DFT results

At the r2SCAN level, monoclinic K₃Co(CN)₆ (space group #14) shows a hole mass (along b) of 9.0 m_e, a hole mass (at 7° from c) of 13 m_e and a hole mass (at 7° from the normal to the bc plane) of 40 m_e.
At the r2SCAN level, hexagonal LaTeF (space group #187) (remark: signs depend on the cell's orientation) shows a Pockels coefficient (r22) of -7.79 pm/V.
At the r2SCAN level, Ba3CaGe2 (space group Ibam) shows an electron density of states mass of 0.25 m_e, an effective density of conduction states at 300 K of 3.2e+18 per cm³, a distance to the next conduction band of 0.41 eV, a hole mass of 0.47 m_e, a hole density of states mass of 0.52 m_e and an effective density of valence states at 300 K of 9.3e+18 per cm³.
At the PBEsol level, tetragonal TiZrSb (space group #139) shows a density of states within about 0.4 eV of the Fermi level of 0.899 states/eV per atom and a highest zone-centre vibration of the computed cell of 270.4 cm⁻¹.
According to r2SCAN, cubic YWF₆ (space group #225) ((001) plane strained biaxially by +0.5%) has a density of 4.245 g/cm³, a mean distance to the nearest neighbour of 2.063 Å, a shortest distance from Y to its first shell of neighbours of 2.172 Å, a longest distance from Y to its first shell of neighbours of 2.185 Å and a strain normal to the (001) plane of -0.087 %.
At the r²SCAN with HSE06 band edges level, ZrSi on Si(110), with segregated In (remark: this method failed its lab check) shows an electron barrier of 0.43 eV and a hole barrier of 0.69 eV.
At the HSE06 level, trigonal Sc₂HfIr₂ (space group #164) (uniaxially strained by +2.25% along [112̄0], zero transverse strain) (remark: without LO-TO splitting) shows a highest zone-center phonon of 254 cm⁻¹.
At the r2SCAN level, MnNi12Cu3 (space group P4/mmm) shows a resistivity times mean free path along worst axis of 11.1 ×10⁻¹⁶ Ω m² and a spin polarisation of current of 47 %.
At the r2SCAN level, hexagonal Cu₂AsTe (space group #187) (in the Pd₂AsTe lattice) shows a resistivity times mean free path, ρλ (in the basal plane) of 10.40 10⁻¹⁶ Ω m² and a resistivity times mean free path, ρλ (along c) of 6.644 10⁻¹⁶ Ω m².
According to r²SCAN+U, triclinic Li₃La₈Mn₂Sb₃O₂₄ (space group #2) has a density of 6.52 g/cm³ and an energy above competing phases of 4 meV/atom.
According to r²SCAN+rVV10, tetragonal Ba₅Sb₃H (space group #140) has an electrons per atom (filled shells, H 1s) of 1.6 and a band centre from the valence band top (filled shells, H 1s) of -3.25 eV.
According to PET-MAD-S 1.6 (machine-learned potential), tetragonal TaRh₂Al (space group #123) has a lowest optical phonon at the zone centre (negative if imaginary) of 109.5 cm⁻¹.
At the r2SCAN level, tetragonal Ti₂Mo₂Rh (space group #139) shows an absorption of a small sphere in water (400 to 700 nm) of 9.3 μm²/μm³ and an absorption of a small sphere in water (700 to 1350 nm) of 3.2 μm²/μm³.
At the r²SCAN shifted to the HSE06 gap with spin–orbit coupling level, tetragonal ordered BeTe₀.₆Se₀.₄ (space group #119) shows a refractive index at long wavelengths of 2.53, an electronic permittivity of 6.39, a refractive index at 589 nm of 2.65, a birefringence at long wavelengths of 0.011, a birefringence at 589 nm of 0.015 and an onset of direct absorption at 1 per μm of 3.77 eV.
According to r2SCAN, the tetragonal MgCu₂SiS₄(100) surface (space group #121) (13.4 Å thick film) has a surface ionization energy of 5.68 eV.
According to r2SCAN, monoclinic Zr₂NiAs (space group #11) has an elastic constant (C44) of 103 GPa, an elastic constant (C55) of 71.4 GPa, an elastic constant (C66) of 91.8 GPa, an elastic constant (C15) of -5.0 GPa, an elastic constant (C25) of 1.7 GPa and an elastic constant (C35) of -11.7 GPa.
According to r²SCAN+rVV10, orthorhombic TlCoPaSe₃ (space group #63) has a sizes of spin moments (with spin-orbit coupling, Co) of 1.81 μB, a sizes of spin moments (with spin-orbit coupling, Pa) of 0.59 μB and a net spin moment (with spin-orbit coupling) of 1.03 μB per formula unit.
As measured, Hg2TeO3 (Pma2) has a density of 8.12 g/cm³ (magnolite, X-ray). At the r²SCAN+rVV10 level, orthorhombic Hg₂TeO₃ (mercury(I) tellurite) (space group #28) shows a density of 8.21 g/cm³.
According to r2SCAN, tetragonal ordered Rb₀.₅K₀.₅MoN₂ (space group #82) has a volume of 18.6 Å³ per atom.
When USiO4 (I41/amd) is measured, the density is 7.155 g/cm³ (coffinite (zircon type), 298 K, X-ray diffraction). At the r²SCAN+U level, coffinite (uranium orthosilicate) shows an energy above hull of 0.0 meV/atom and a density of 7.14 g/cm³.
At the r2SCAN level, orthorhombic VMo₂Si (space group #40) shows an interband ε2 (0.5 eV) of 56, an interband ε2 (0.75 eV) of 48, an interband ε2 (1 eV) of 51, an interband ε2 (1.25 eV) of 41, an interband ε2 (1.5 eV) of 39 and an interband ε2 (2 eV) of 37.
At the HSE06 with spin–orbit coupling level, Cu2InAlSe2S2 (space group P1) shows a undoped Seebeck coefficient (900 K) of -642 μV/K.
At the r2SCAN level, tetragonal La₄YCu₅ (space group #123) shows a unscreened plasma energy of free electrons of 4.90 eV, a least unscreened plasma energy over polarisations of 4.16 eV, a lowest plasmon of 11.52 eV, a plasmonic quality −ε1/ε2 at 633 nm of 0.15, a sunlight absorbed by an opaque piece of 41 % and a daylight through a 10 nm film of 32 %.
According to r²SCAN+rVV10, cubic InRh₄Te₈ (space group #216) has a plasma frequency of 1.49 eV, a rms Fermi velocity of 2.15 ×10⁵ m/s and a resistivity times mean free path of 50.0 ×10⁻¹⁶ Ω m².